- monolayer ZrS3 on Hf(10-10): r2SCAN+rVV10 (remark: the sheet didn't stay whole) unrelaxed work of separation 8.04 J/m², spacing 1.33 Å, work function of the contact 3.98 eV, change of vacuum level on adding the sheet 0.545 eV
- TaSe2 contact to 1L SnO: r2SCAN+rVV10 unrelaxed work of separation 0.247 J/m², spacing 3.535 Å, work function of the contact 5.613 eV, change of vacuum level on adding the sheet -0.415 eV
- ZrSiSe contact to 1L PtS2: r2SCAN+rVV10 unrelaxed work of separation 0.281 J/m², spacing 3.29 Å, work function of the contact 4.89 eV, change of vacuum level on adding the sheet 0.218 eV
- Mo(111) contact to 1L WSSe (Se side down): r2SCAN+rVV10 unrelaxed work of separation 1.10 J/m², spacing 2.29 Å, work function of the contact 4.08 eV, change of vacuum level on adding the sheet 0.645 eV
- VS2 contact to 1L BiOBr: r2SCAN+rVV10 unrelaxed work of separation 0.252 J/m², spacing 3.241 Å, work function of the contact 5.671 eV
- monolayer HfS2 on HfSiS: r2SCAN+rVV10 unrelaxed work of separation 0.264 J/m², spacing 3.27 Å, work function of the contact 4.73 eV, change of vacuum level on adding the sheet 0.415 eV
- monolayer phosphorene on Re(10-10): r2SCAN+rVV10 (remark: the sheet didn't stay whole) unrelaxed work of separation 3.97 J/m², spacing 1.63 Å, work function of the contact 4.83 eV, change of vacuum level on adding the sheet -0.0589 eV
- Mo(110) contact to 1L GeS: r2SCAN+rVV10 (remark: the sheet didn't stay whole) unrelaxed work of separation 4.97 J/m², spacing 2.05 Å, work function of the contact 4.70 eV, change of vacuum level on adding the sheet -0.263 eV
- Sc(0001) contact to 1L MoSe2: r2SCAN+rVV10 unrelaxed work of separation 2.352 J/m², spacing 1.971 Å, work function of the contact 3.677 eV, change of vacuum level on adding the sheet 0.671 eV
- monolayer PdSe2 on VN(100): r2SCAN+rVV10 unrelaxed work of separation 1.004 J/m², spacing 2.498 Å, work function of the contact 3.776 eV, change of vacuum level on adding the sheet 0.580 eV
- Cu(110) contact to 1L α-In2Se3 (tetrahedral In down): r2SCAN+rVV10 unrelaxed work of separation 0.904 J/m², spacing 2.308 Å, work function of the contact 4.484 eV, change of vacuum level on adding the sheet 1.035 eV
- monolayer PtS2 on Bi(0001): r2SCAN+rVV10 unrelaxed work of separation 0.324 J/m², spacing 2.97 Å, work function of the contact 4.23 eV, change of vacuum level on adding the sheet 0.553 eV
- MoSi2(110) contact to 1L ZrS2: r2SCAN+rVV10 unrelaxed work of separation 0.910 J/m², spacing 2.674 Å, work function of the contact 4.130 eV, change of vacuum level on adding the sheet 1.101 eV
- AuAl2(111) contact to 1L ZrSe2: r2SCAN+rVV10 unrelaxed work of separation 0.836 J/m², spacing 2.39 Å, work function of the contact 4.507 eV
- Nb2CS2 contact to 1L GaSe: r2SCAN+rVV10 unrelaxed work of separation 0.267 J/m², spacing 3.38 Å, work function of the contact 5.79 eV, change of vacuum level on adding the sheet -0.291 eV
- monolayer WSe2 on HfTe2: r2SCAN+rVV10 unrelaxed work of separation 0.265 J/m², spacing 3.61 Å, work function of the contact 4.88 eV, change of vacuum level on adding the sheet -0.0545 eV